{"compound": "KNa2PuCl6", "space_group": "R3", "method": "r²SCAN+U", "saturation magnetisation μ_0M_s [T]": 0.20}